Q: What does r2SCAN give for Ca2MgAuN (P4/mmm)?
A: The absolute value of eQV_zz/h at the magnesium nucleus is 26.2 MHz, the highest Mg NQR frequency is 7.85 MHz, the EFG Vzz (N) is 3.27 ×10²¹ V/m², the asymmetry parameter of the electric field gradient at N is 0.00, the absolute value of eQV_zz/h at the nitrogen nucleus is 1.61 MHz and the highest N NQR frequency is 1.21 MHz.

Q: What does r2SCAN give for monoclinic RbScCr₂O₈ (C2/m, No. 12)?
A: The average on-site force constant of Rb is 27 N/m, the average on-site force constant of Sc is 225 N/m, the average on-site force constant of Cr is 1014 N/m and the average on-site force constant of O is 270 N/m.